Q: What does r2SCAN give for Cu₂PtPd₂Mn₂ (C2/m)?
A: The principal component of the electric field gradient at the manganese site is 1.76 ×10²¹ V/m², the quadrupole asymmetry parameter for manganese is 0.77, the size of the Mn NMR quadrupolar coupling CQ is 14.0 MHz, the frequency of the uppermost Mn NQR line is 3.85 MHz, the principal component of the electric field gradient at the palladium site is 2.84 ×10²¹ V/m² and the quadrupole asymmetry parameter for palladium is 0.33.

Q: What does Hartree-Fock give for Ga₂S₂Se (Cc) (-3% biaxial strain in (001), no Poisson relaxation)?
A: The theoretical VBM–CBM gap is 9.31 eV.

Q: What does r2SCAN give for Al₈NiSc₂ (P4/mmm)?
A: The enthalpy of formation is -0.50 eV per atom.

Task: estimate the HISS result for NiPdSr (Imma).
Answer: theoretical VBM–CBM gap 0.00 eV

Q: What does r2SCAN0 give for Al₂ZnO₄ spinel (Fd3̄m)?
A: The theoretical minimum vertical gap between the valence and conduction bands is 7.34 eV.

Q: What does r2SCAN+rVV10 give for P63/mmc Zr(10-11) on I4/mcm SrS2(001), fit 3?
A: The shortest interatomic distance across the interface is 2.57 Å and the potential step due to the interface dipole is -1.11 eV.

Q: What does HSE06 give for BiLiS₂ (Pnma)?
A: The optical birefringence at a wavelength of 248 nm based on the HSE06 electronic structure is 0.651 and the index of refraction at λ = 248 nm (HSE06) is 2.81.

Q: What does r2SCAN+rVV10 with HSE06 band edges give for a Li_Cd center in SnCdCu₂TeSe₃ (Cm) (growth conditions most conducive to defect formation) (remark: further charges may be stable)?
A: The defect formation energy with EF halfway between the VBM and CBM is 0.28 eV.

Task: estimate the r2SCAN result for PdY₂La (Pnma).
Answer: shear modulus G 20.2 GPa, tensile modulus 53.1 GPa, Poisson's ratio ν 0.31, density ρ 5.87 g/cm^3, B 47.3 GPa and universal anisotropy factor AU 0.23

Task: estimate the r2SCAN result for Zn₄Au₂Rh (I4/mmm).
Answer: g(EF) 0.37 per eV per atom

Task: estimate the r2SCAN result for In3SnSi4O14 (P2).
Answer: density ρ 4.97 g/cm^3, ΔE vs. competing phases 60 meV/atom and energy of cohesion 5.56 eV per atom

Q: What does r2SCAN give for Li2Pd(SO4)2 (P-1)?
A: The theoretical minimum vertical gap between the valence and conduction bands is 1.97 eV.

Task: estimate the r2SCAN result for Ag2Zn3Al4 (P3m1).
Answer: reflectance at 450 nm 91 %, reflectance at 550 nm 91 %, reflectance at 633 nm 90 % and reflectance at 650 nm 90 %

Task: estimate the r2SCAN result for Zr₂BaF₁₀ (C2/c).
Answer: Fröhlich coupling constant α for electrons 13.3, hole Fröhlich coupling constant 27.1 and effective LO phonon energy ħω_LO 44 meV

Task: estimate the r2SCAN+SOC result for FeW₂Ta₃ (P4/mmm).
Answer: magnetocrystalline anisotropy constant 2.81 MJ/m³ and magnetocrystalline anisotropy energy 1.7 meV per magnetic atom

Task: estimate the PET-MAD-S 1.6 (machine-learned potential) result for GaCuPdIr (F4̄3m) (remark: without LO-TO splitting).
Answer: highest phonon wavenumber at q = 0 (without LO–TO splitting) 219 cm-1

Q: What does r2SCAN+rVV10 give for a-Ge₀.₂₅As₀.₁₅Te₀.₆ (remark: a learned potential made the glass)?
A: The density ρ is 5.325 g/cm^3, the tensile modulus is 20.893 GPa, the average number of nearest neighbors per atom is 2.693, the bond length (mean) is 2.647 Å and the per-atom formation energy is 0.071 eV per atom.

Task: estimate the r2SCAN result for Y₈Ge₅P (I4̄).
Answer: spectral position of the reflectivity minimum 410 nm and dip reflectance 37 %

Q: What does HSE06 give for CaCoO3 (C2/c)?
A: The theoretical VBM–CBM gap is 0.00 eV.

Task: estimate the optB88-vdW result for Au₂YGe₂ (I4/mmm) (remark: without LO-TO splitting).
Answer: highest phonon wavenumber at q = 0 (without LO–TO splitting) 266 cm-1

Q: What does r2SCAN give for Ag₂SrGeSeS₃ (P1)?
A: The enthalpy of formation is -0.86 eV per atom.

Q: What does r2SCAN give for Mg₂Ca₅ (R3̄m)?
A: The volume-specific absorption cross-section σ_abs/V of a small sphere in H₂O (400–700 nm) is 60 μm²/μm³ and the volume-specific absorption cross-section σ_abs/V of a small sphere in H₂O (700–1350 nm) is 4.9 μm²/μm³.

Q: What does r2SCAN+rVV10 give for Ba2Ca2BiSbN (I4mm)?
A: The interband imaginary permittivity ε″ at 0.5 eV is 24, the interband imaginary permittivity ε″ at 0.75 eV is 5.9, the interband imaginary permittivity ε″ at 1 eV is 4.7, the interband imaginary permittivity ε″ at 1.25 eV is 4.0, the interband imaginary permittivity ε″ at 1.5 eV is 1.4 and the interband imaginary permittivity ε″ at 2 eV is 1.1.

Task: estimate the HSE06 result for ordered Mo₁.₅W₀.₅O₃ (R3).
Answer: G_VRH 189.1 GPa, Young's modulus (Voigt–Reuss–Hill average) 472.6 GPa, maximum zone-centre vibrational frequency of the computational cell 754.2 cm-1, mixing energy relative to Mo₂O₃ and W₂O₃ in the R3̄c structure -10.01 meV/atom, Voigt-Reuss-Hill Poisson ratio ν_VRH 0.250 and polycrystalline longitudinal sound velocity 7.868 km/s

Task: estimate the PBEsol result for a Se_S center (site 1 of 2) in Bi₂S₃O₁₂ (C2/c) (1 out of 6).
Answer: substitution energy 3.32 eV

Q: What does r2SCAN give for Gd₂Si₂O₇ (Pnma)?
A: The principal component of the electric field gradient at the gadolinium site is 10.1 ×10²¹ V/m², the quadrupole asymmetry parameter for gadolinium is 0.58, the size of the Gd NMR quadrupolar coupling CQ is 312 MHz and the frequency of the uppermost Gd NQR line is 164 MHz.

Q: What does r2SCAN give for MoVO₅ (Pnma)?
A: The net magnetic moment μ is 0.00 μB/atom.

Task: estimate the CAM-B3LYP+SOC result for ThHfBr₈ (I4̄m2).
Answer: single-crystal elastic constant C33 33.43 GPa, single-crystal elastic constant C44 2.82 GPa, Voigt-Reuss-Hill Poisson ratio ν_VRH 0.345, polycrystalline longitudinal sound velocity 2.898 km/s, vt (polycrystal) 1.411 km/s and Debye temperature ΘD from the average sound velocity 150.0 K

Task: estimate the r2SCAN+rVV10 result for HgTl₄I₆ (P4/mnc).
Answer: average Bader volume of Tl 30.8 Å3, average Bader volume of Hg 23.9 Å3 and average Bader volume of I 42.8 Å3

Task: estimate the PBEsol result for NaLiBe2P2 (P-3m1).
Answer: frequency of the lowest Γ-point optical mode (negative values denote imaginary frequencies) 117.2 cm-1, average high-frequency dielectric constant 8.805 and zero-frequency electronic refractive index (directional average) 2.967

Task: estimate the r2SCAN+rVV10 shifted to the HSE06 gap result for Ga₂MgTe₄ (I4̄2m).
Answer: refractive index in the long-wavelength limit 2.82, ε∞ 7.97, real part of the complex refractive index at 589 nm 3.21, double refraction at long wavelengths 0.008, birefringence at 589 nm 0.021 and direct absorption onset at α = 1 μm⁻¹ 1.50 eV

Q: What does HSE06+SOC give for CoSbP (P2₁/c)?
A: The electrical conductivity per relaxation time σ/τ of the undoped material at 300 K is 0.011 ×10¹⁸ per Ω m s, the electrical conductivity per relaxation time σ/τ of the undoped material at 600 K is 0.47 ×10¹⁸ per Ω m s and the electrical conductivity per relaxation time σ/τ of the undoped material at 900 K is 2.3 ×10¹⁸ per Ω m s.